DFT-PBEsol run on Sc2InN [P63/mmc] finished: lowest optical phonon frequency at Γ (imaginary shown as negative) = 63.04 cm-1, phonon resistivity ρ_ph perpendicular to c at T = 300 K = 13.02 uOhm cm, phonon-limited resistivity along the c axis at 300 K = 80.67 uOhm cm, electron-phonon coupling constant λ = 0.297, mean free path of electrons at 300 K = 7.498 nm
MACE-MPA-0 (machine-learned potential) run on orthorhombic NaBiHf2O6 [No. 44] finished: lowest optical phonon frequency at Γ (imaginary shown as negative) = -30.65 cm-1
DFT-r2SCAN run on rhombohedral BGa4P4Sb [No. 160] finished: lowest optical phonon frequency at Γ (imaginary shown as negative) = 43.76 cm-1
PET-OMAD-S+D3(BJ) (machine-learned potential) run on tetragonal Cs2SnClBr5 [No. 107], fixed Cs2GeClBr5 cell finished: lowest optical phonon frequency at Γ (imaginary shown as negative) = 43.67 cm-1
DFT-PBEsol run on triclinic CdGaAlSe3Te [No. 1] finished: lowest optical phonon frequency at Γ (imaginary shown as negative) = 56.40 cm-1, average ε_∞ = 7.667, mean long-wavelength refractive index = 2.769
AM05 run on hexagonal LiSrP [No. 187], (11-20) plane strained biaxially by +2.4% finished: lowest optical phonon frequency at Γ (imaginary shown as negative) = 110.8 cm-1
DFT-PBEsol run on trigonal ordered LiSe0.75S0.25 [No. 156] finished: lowest optical phonon frequency at Γ (imaginary shown as negative) = 19.28 cm-1
MACE-MPA-0 (machine-learned potential) run on monoclinic NaAuBaSe2 [No. 13] finished: lowest optical phonon frequency at Γ (imaginary shown as negative) = 39.15 cm-1
r²SCAN+D3(BJ) run on orthorhombic carbon dioxide [No. 62], at 2 GPa finished: lowest optical phonon frequency at Γ (imaginary shown as negative) = 57.86 cm-1
DFT (LDA) run on tetragonal YScIn2N4 [No. 123] (remark: doubtful) finished: lowest optical phonon frequency at Γ (imaginary shown as negative) = -151.7 cm-1
PET-OMat-S (machine-learned potential) run on monoclinic BaSn2S3 [No. 15] finished: lowest optical phonon frequency at Γ (imaginary shown as negative) = 28.75 cm-1, directionally averaged lattice thermal conductivity κ_L at 300 K = 0.768 W m-1 K-1, isotropic average of the lattice thermal conductivity tensor at 300 K in the absence of isotopic disorder = 0.772 W m-1 K-1
DFT-PBEsol run on MgGa2Se4 [P-42m] finished: lowest optical phonon frequency at Γ (imaginary shown as negative) = 74.37 cm-1
DFT-r2SCAN run on orthorhombic HfZrCoNi [No. 38], (001) plane strained biaxially by +1% finished: lowest optical phonon frequency at Γ (imaginary shown as negative) = 108.7 cm-1
PET-MAD-S 1.6 (machine-learned potential) run on rhombohedral Rb4BeP2 [No. 166] finished: lowest optical phonon frequency at Γ (imaginary shown as negative) = 42.33 cm-1, directionally averaged lattice thermal conductivity κ_L at 300 K = 0.851 W m-1 K-1, κ_L (⊥ c, 300 K) = 0.838 W m-1 K-1, lattice thermal conductivity in the c direction at 300 K = 0.876 W m-1 K-1, isotropic average of the lattice thermal conductivity tensor at 300 K in the absence of isotopic disorder = 0.852 W m-1 K-1
DFT-PBEsol run on orthorhombic Ca2Co2BSi [No. 71], under biaxial strain of -3% in the (100) plane, other dimensions fixed finished: lowest optical phonon frequency at Γ (imaginary shown as negative) = 105.2 cm-1
SevenNet-l3i5+D3(BJ) (machine-learned potential) run on monoclinic BiSbAlS4I [No. 8] finished: lowest optical phonon frequency at Γ (imaginary shown as negative) = 40.48 cm-1
DFT-PBEsol run on monoclinic Ba2LaTaO6 [No. 12], at 5 GPa finished: lowest optical phonon frequency at Γ (imaginary shown as negative) = 71.57 cm-1
PET-OMat-S (machine-learned potential) run on Zn3SnTe4 [I-42m] finished: lowest optical phonon frequency at Γ (imaginary shown as negative) = 34.39 cm-1
MACE-MPA-0 (machine-learned potential) run on orthorhombic ordered Cd0.5Zn0.5Se [No. 26] finished: lowest optical phonon frequency at Γ (imaginary shown as negative) = 35.59 cm-1
PET-OMAD-S (machine-learned potential) run on Ta2Pd [P4/nmm], +1.5% shear strain between [001] and [100] finished: lowest optical phonon frequency at Γ (imaginary shown as negative) = 77.07 cm-1
PET-MAD-S 1.6+D3(BJ) (machine-learned potential) run on tetragonal strontium magnesium fluoride [No. 88] finished: lowest optical phonon frequency at Γ (imaginary shown as negative) = 54.30 cm-1
rVV10 run on rhombohedral HfZrSnS6 [No. 146] finished: lowest optical phonon frequency at Γ (imaginary shown as negative) = 38.02 cm-1
DFT-r2SCAN run on MgGa2PbN4 [I-42m] finished: lowest optical phonon frequency at Γ (imaginary shown as negative) = 138.8 cm-1, directionally averaged lattice thermal conductivity κ_L at 300 K = 50.48 W m-1 K-1, κ_L (⊥ c, 300 K) = 51.49 W m-1 K-1, lattice thermal conductivity in the c direction at 300 K = 48.46 W m-1 K-1
DFT-r2SCAN run on CsSrBiBr6 [P312] finished: lowest optical phonon frequency at Γ (imaginary shown as negative) = 13.75 cm-1